Calculated properties

Within r²SCAN, BaCaP₂ in P-6m2, No. 187 is found to have a conventional cell volume of 116.5 Å³, a number of formula units Z of 1 and a volume per atom of 29.12 Å³.

vacancy-ordered double perovskite cesium hexachlorotitanate was studied in PBE, where its conventional cell volume equals 1203 Å³ and its number of atoms in the cell equals 36.

BaCaCoNNa in Imma, No. 74 was studied in PBEsol, where its conventional cell volume (Z = 4) equals 430.1 Å³.

Within r²SCAN, HfPtRu₄ in F-43m, No. 216 is found to have a conventional cell volume of 369.9 Å³ and a number of atoms in the cell of 24.